Ca2 Ga4 Mg1 Pt3 (P-4m2, tetragonal) was studied in r²SCAN, where its D(EF) with spin-orbit interaction equals 0.47 per eV per atom. Within r²SCAN, Al5 Fe6 W1 (Cmmm, orthorhombic) is found to have a D(EF) with spin-orbit interaction of 0.52 per eV per atom and a cohesive energy including spin-orbit coupling of 4.58 eV/atom. Within r²SCAN, In3 Pt12 V1 (P4/mmm, tetragonal) is found to have a D(EF) with spin-orbit interaction of 0.64 per eV per atom. Within r²SCAN, LaPtZn2Al (Imm2) is found to have a D(EF) with spin-orbit interaction of 0.59 per eV per atom and a cohesive energy including spin-orbit coupling of 3.83 eV/atom. Pd6Cu3Sn (P21/m) was studied in r²SCAN, where its D(EF) with spin-orbit interaction equals 0.34 per eV per atom. Within r²SCAN+rVV10, Ir1 Pt1 S4 (C2/m, monoclinic) is found to have a D(EF) with spin-orbit interaction of 0.36 per eV per atom and a cohesive energy including spin-orbit coupling of 4.54 eV/atom. Within r²SCAN, B2 Ir2 Nd1 (Fddd, orthorhombic) is found to have a D(EF) with spin-orbit interaction of 0.40 per eV per atom. Within r²SCAN, Ga2 Pd1 Pt1 (P21, monoclinic) is found to have a D(EF) with spin-orbit interaction of 0.22 per eV per atom. Within r²SCAN, Ca2 Hf1 O6 Ru1 (P21/c, monoclinic) is found to have a D(EF) with spin-orbit interaction of 0.09 per eV per atom and a cohesive energy including spin-orbit coupling of 6.17 eV/atom. Within r²SCAN, Y2RhPt3Ga4 (P-4m2) is found to have a D(EF) with spin-orbit interaction of 0.57 per eV per atom. VW3Mo8 (Immm) was studied in r²SCAN, where its D(EF) with spin-orbit interaction equals 0.48 per eV per atom. La3Pt2Zn2Si4 (Immm) was studied in r²SCAN, where its D(EF) with spin-orbit interaction equals 0.37 per eV per atom and its cohesive energy including spin-orbit coupling equals 4.90 eV/atom.